Computed values

When Mn5GaSe8 [F-43m] (at 300 K) is calculated with r2SCAN, the heat-carrier mean free path (median) is 53 nm, the κ-weighted median phonon speed is 2.1 km s⁻¹ and the median phonon lifetime (heat-carrying modes) is 19 ps.